{"compound": "K₂TiO₂F₂", "space_group": "Fmm2", "method": "r²SCAN+rVV10, an upper bound", "depth of the polar well [meV per atom]": 4.9, "barrier to reversing the polarisation [meV per atom]": 4.9}
{"compound": "2H-LiNbSe₂", "space_group": "P6₃/mmc", "method": "r²SCAN+rVV10, an upper bound", "depth of the polar well [meV per atom]": 0.0, "barrier to reversing the polarisation [meV per atom]": 0.0}
{"compound": "WSI₄", "space_group": "I4", "method": "r²SCAN+D4", "depth of the polar well [meV per atom]": 52.9}
{"compound": "MoO₃·H₂O", "space_group": "P1", "method": "r²SCAN+D4", "depth of the polar well [meV per atom]": 28.8}
{"compound": "HoBiCd₂O₆", "space_group": "R3", "method": "r²SCAN", "depth of the polar well [meV per atom]": 20.4, "barrier to reversing the polarisation [meV per atom]": 23.3}